Simulation summary

Fe2YO (Imma, No. 74), uniaxial strain ∥ [010]: -1.5% by PBEsol (remark: doubtful) -> E_strained − E_unstrained 4.143 meV/atom
Nb7Mo (P4/mmm), -1.5% biaxial strain in the (110) plane by GFN1-xTB (tight binding) -> E_strained − E_unstrained 4.732 meV/atom, ⟨σ∥⟩ (tension positive) -3.050 GPa
NbNi (Pmma, No. 51), uniaxial strain ∥ [001]: +2.4% by PET-OMat-S (machine-learned potential) -> E_strained − E_unstrained 5.792 meV/atom, σ (uniaxial, tension positive) 5.167 GPa
AgCuSb (F-43m, No. 216), -3% equibiaxial strain in (001) by r2SCAN (remark: doubtful) -> E_strained − E_unstrained 9.369 meV/atom
Rb2HfCl2I4 (C2/m, No. 12), uniaxial strain ∥ [100]: +1% by r2SCAN -> E_strained − E_unstrained 0.251 meV/atom, σ (uniaxial, tension positive) 0.202 GPa
CdSn2I6 (C2/m, No. 12), uniaxial strain ∥ [100]: -0.5% by r2SCAN+rVV10 -> E_strained − E_unstrained 0.058 meV/atom, σ (uniaxial, tension positive) -0.076 GPa
RuFeP2 (P2_1/m, No. 11), +1% equibiaxial strain in (001) by PET-OMat-S (machine-learned potential) -> E_strained − E_unstrained 2.722 meV/atom, ⟨σ∥⟩ (tension positive) 3.436 GPa